At the a learned potential, harmonic, at constant volume, on a structure that the potential relaxed and DFT didn't level, tetragonal Na₂LiBeF₅ in P4/nmm (element: Li) shows a harmonic vibrational heat capacity at T = 298 K using a machine-learning force field (MLFF) of 178.2 J/(mol K).
According to a learned potential, harmonic, at constant volume, on a structure that the potential relaxed and DFT didn't, orthorhombic GdZrIr₂H₄ in Amm2 (element: H) has a harmonic vibrational heat capacity at T = 298 K using a machine-learning force field (MLFF) of 112.8 J/(mol K).
According to a learned potential, harmonic, at constant volume, on a structure that the potential relaxed and DFT didn't, tetragonal Ba₃CaNd₈Pd₄O₂₀ in I4 (element: Ca) has a harmonic vibrational heat capacity at T = 298 K using a machine-learning force field (MLFF) of 752 J/(mol K).
At the a learned potential, harmonic, at constant volume, on a structure that the potential relaxed and DFT didn't level, monoclinic TlAl₂TeBr₅ in Pm shows a harmonic vibrational heat capacity at T = 298 K using a machine-learning force field (MLFF) of 210.6 J/(mol K).